First-principles data

Task: estimate the r2SCAN+rVV10 result for BaSn2P2 (R-3m).
Answer: volume of the unit cell (hexagonal axes, 15 atoms) 410.4 Å³

Q: What does DFT-HSE06 give for Ag2AuAsSe4 (I-4)?
A: The volume of the unit cell is 418.9 Å³, the number of atoms in the cell is 16 and the volume per atom is 26.18 Å³.

Task: estimate the DFT-r2SCAN result for BeF4LiRb (Pna2_1, no. 33).
Answer: volume of the unit cell 398.2 Å³ and number of atoms in the cell 28

Task: estimate the DFT-r2SCAN result for Cu4IPSe4 (I-4, no. 82).
Answer: volume of the unit cell 431.8 Å³ and number of formula units Z 2

Task: estimate the DFT-PBEsol result for Nb2Rh2BiSb (P-4m2).
Answer: volume of the unit cell 119.5 Å³ and number of atoms in the cell 6

Q: What does r2SCANh give for I2La3N5Ti2 (I4/mmm, no. 139)?
A: The volume of the unit cell (Z = 2) is 474.0 Å³ and the volume per atom is 19.75 Å³.

Q: What does PET-OMat-S (machine-learned potential) give for In2PSb (P-4m2, no. 115)?
A: The volume of the unit cell is 125.1 Å³ and the number of formula units Z is 1.

Q: What does DFT-PBE give for Cl4In2Mg (I-42d, no. 122)?
A: The volume of the unit cell is 925.1 Å³ and the number of atoms in the cell is 28.

Q: What does PET-OMat-S (machine-learned potential) give for Pb7S2Se2Te3 (R-3m, no. 166)?
A: The volume of the unit cell (hexagonal axes) is 1316 Å³ and the number of atoms in the cell is 42.

Task: estimate the r2SCAN+rVV10 result for CuLa3Se7Sn (P6_3, no. 173).
Answer: volume of the unit cell 628.3 Å³ and number of formula units Z 2

Q: What does DFT-PBEsol give for In4PSb3 (Pmm2, no. 25)?
A: The volume of the unit cell is 256.8 Å³ and the number of formula units Z is 1.

Task: estimate the DFT-r2SCAN result for AsCuSr (I4_1md, no. 109).
Answer: volume of the unit cell (Z = 4) 267.8 Å³

Q: What does r2SCAN+D4 give for GeScTe3 (R-3, no. 148)?
A: The volume of the unit cell (hexagonal axes, 30 atoms) is 942.0 Å³.

Q: What does PET-OMat-S (machine-learned potential) give for MoN2Ti (P-6m2, no. 187)?
A: The volume of the unit cell (4 atoms) is 39.12 Å³.

Task: estimate the WC result for GeTe2 (I-42d).
Answer: volume of the unit cell (12 atoms) 379.3 Å³ and volume per atom 31.61 Å³

Q: What does DFT-PBE give for NiSi3Y (Cmmm, no. 65)?
A: The volume of the unit cell (Z = 4) is 327.2 Å³.

Task: estimate the PET-OMat-S (machine-learned potential) result for GeNi2SiTi2 (P2_1/m, no. 11).
Answer: volume of the unit cell 163.0 Å³ and number of formula units Z 2

Task: estimate the vdW-DF result for AgCu3I4 (P-43m, no. 215).
Answer: volume of the unit cell 266.6 Å³ and number of formula units Z 1

Q: What does DFT-PBEsol give for Se5V2 (I4/mmm, no. 139)?
A: The volume of the unit cell (14 atoms) is 467.1 Å³ and the volume per atom is 33.36 Å³.

Q: What does DFT-PBEsol give for CdMo2O8Zn (P2, no. 3)?
A: The volume of the unit cell is 139.4 Å³ and the number of formula units Z is 1.

Q: What does DFT-r2SCAN give for Bi7O32TlV8 (P2, no. 3)?
A: The volume of the unit cell (48 atoms) is 631.7 Å³ and the volume per atom is 13.16 Å³.

Q: What does DFT-PBEsol give for CuMn2NiSb2 (P-4m2, no. 115)?
A: The volume of the unit cell is 103.1 Å³, the number of formula units Z is 1 and the volume per atom is 17.19 Å³.

Task: estimate the vdW-DF-cx result for ScSe (F-43m, no. 216).
Answer: volume of the unit cell 214.8 Å³ and number of formula units Z 4

Q: What does MACE-MPA-0 (machine-learned potential) give for Bi2CaO6Sr (R3, no. 146) (remark: doubtful: this method may have relaxed the cell to another structure than the given one)?
A: The volume of the unit cell (hexagonal axes) is 476.8 Å³ and the number of atoms in the cell is 30.